Calculated properties

| Formula | Symmetry | Method | Remark | Result |
|---|---|---|---|---|
| BaAl4Se7 | Pc, monoclinic | r2SCAN+rVV10 | - | unit cell volume 628.1 Å³; number of formula units Z 2 |
| Mo2WCo3AlGe2 | Pm, monoclinic | SevenNet-0 (machine-learned potential) | doubtful: it relaxed to a cell whose proportions differ from the given one's by over 8% | unit cell volume 121.7 Å³; number of formula units Z 1 |
| Ir7Ga | Fm-3m, cubic | GGA-PBEsol | - | unit cell volume 449.3 Å³; number of atoms in the cell 32; volume per atom 14.04 Å³ |
| IrIn4 | Cmmm | r²SCAN | - | unit cell volume 230.3 Å³; number of atoms in the cell 10 |
| alpha-Bi2SeO5 | Aem2, orthorhombic | rev-vdW-DF2 | - | unit cell volume (Z = 8) 1029 Å³ |
| Tl2HgSiS4 | I-42m, tetragonal | r2SCAN+rVV10 | - | unit cell volume 387.5 Å³; number of formula units Z 2 |
| Ti4Bi2Sb5As | Amm2 | r²SCAN | - | unit cell volume 521.8 Å³; number of formula units Z 2 |
| FrAg3S2 | P-3m1, trigonal | HSE06 | - | unit cell volume (6 atoms) 206.7 Å³ |
| LiLuPtGe | F-43m, cubic | PET-OMAD-S (machine-learned potential) | - | unit cell volume 261.6 Å³; number of atoms in the cell 16; volume per atom 16.35 Å³ |
| CaInAlTe4 | P4/nbm, tetragonal | r²SCAN | - | unit cell volume (14 atoms) 474.0 Å³; volume per atom 33.86 Å³ |
| LaTiAu2Zn | I-4m2, tetragonal | LDA | - | unit cell volume 200.6 Å³; number of formula units Z 2 |
| YbNiGe | Pnma, orthorhombic | r²SCAN | - | unit cell volume (12 atoms) 206.0 Å³ |